DFT results

Ga6Ni5Co (#71) by r2SCAN => unit cell volume 286.6 Å³, number of atoms in the cell 24
wurtzite zinc telluride by PBEsol => cell volume (4 atoms) 111.7 Å³
Ga2AgPt3 (#123) by r2SCAN => unit cell volume (6 atoms) 91.38 Å³
FeMnO3 (#73) by r2SCAN+U => conventional cell volume (Z = 16) 843.2 Å³, volume per atom 10.54 Å³
Zr2O3(OH)2 (P21/c) by r2SCAN => volume of the unit cell 355.0 Å³, number of atoms in the cell 36, volume per atom 9.860 Å³
Zr2HfSe6 (#164) by MACE-MPA-0 (machine-learned potential) => volume of the unit cell 212.5 Å³, number of atoms in the cell 9, volume per atom 23.61 Å³
Ga2In4AsP3Sb2 (#1) by PBEsol => cell volume V 320.2 Å³, number of atoms in the cell 12, volume per atom 26.68 Å³
Nb4TaN5 (#166) by PBE => conventional cell volume (hexagonal axes) 323.9 Å³, number of formula units Z 3
Ba2Pt2SnSbGe4 (Amm2) by HSE06 => volume of the conventional unit cell 467.7 Å³, number of atoms in the cell 20
AuCs2PBr6 (#123) by PBEsol => unit cell volume 304.2 Å³, number of formula units Z 1, volume per atom 30.42 Å³
strontium zincate (SrZnO2) (#62) by r2SCAN => cell volume V 220.2 Å³, number of formula units Z 4
Hg4MgSe2Te3 (#119) by SevenNet-l3i5 (machine-learned potential) => unit cell volume 680.7 Å³, number of formula units Z 2, volume per atom 34.03 Å³